{"compound": "Cu2InCrO4", "space_group": "P-3m1, #164", "system": "at 600 kelvin", "method": "r2SCAN+U", "phonon frequency below which 50% of the heat is carried [1/cm]": 62, "phonon frequency below which 90% of the heat is carried [1/cm]": 209}